DFT results

Formula & Space group & System & Theory & Result \\
\hline
Mg$_4$Hf$_3$ZrNi$_8$ & I4/mmm & - & r2SCAN meta-GGA & D$_{calc}$ 8.377 g/cm3; average nearest-neighbor distance 2.667 angstrom; cell parameter a 8.817 angstrom; c 6.087 angstrom; average distance d$_{avg}$ from Zr to the 14 nearest atoms 2.866 angstrom; average distance d$_{avg}$ from Hf to the 14 nearest atoms 2.852 angstrom \\
LaYAu2O4 & P-3m1 & 1 + 1 superlattice & mBJ & electron band mass 0.74 m₀ \\
MnGeSe3 & R-3 & at 600 K & r2SCAN+rVV10 & upper cut-off frequency enclosing 50% of the integrated spectral thermal conductivity κ(ω) for 100 nm grains 48 cm⁻¹; upper cut-off frequency enclosing 90% of the integrated spectral thermal conductivity κ(ω) for 100 nm grains 84 cm⁻¹ \\
Cs$_2$YbFe(CN)$_6$ & Fm-3m & - & r2SCAN meta-GGA & n(Cs 5p) per atom summed over filled states 6.0; barycentre of the filled part of the Cs 5p band referenced to the valence band edge E$_v$ -11.24 eV; n(Yb 5d) per atom summed over filled states 1.1; barycentre of the filled part of the Yb 5d band referenced to the valence band edge E$_v$ -7.49 eV; n(Yb 4f) per atom summed over filled states 13.8; barycentre of the filled part of the Yb 4f band referenced to the valence band edge E$_v$ -0.03 eV \\
NpNb$_2$O$_8$ & C2/m & - & r2SCAN meta-GGA & hull distance 17 meV per atom; E$_{coh}$ 6.53 eV/atom; D$_{calc}$ 6.78 g/cm3; formation enthalpy with spin-orbit coupling -2.917 eV/atom \\
Ni$_2$CuAuZn$_4$ & R-3m & - & r2SCAN meta-GGA & B$_0$ 152 GPa \\
InGa$_3$Sb$_3$As & R3m & -3% uniaxial strain parallel to [11-20] & r2SCAN meta-GGA & cell parameter a 4.333 angstrom; c 42.60 angstrom; D$_{calc}$ 5.608 g/cm3; average nearest-neighbor distance 2.586 angstrom; minimum distance from Ga to its nearest neighbors 2.454 angstrom; distance from gallium to the furthest atom in its first coordination sphere 2.654 angstrom \\
Ti$_4$CuAu$_3$ & P4mm & - & r2SCAN meta-GGA & reflectance (λ = 450 nm) 45 %; reflectance (λ = 550 nm) 60 %; reflectance (λ = 633 nm) 58 %; reflectance (λ = 650 nm) 57 % \\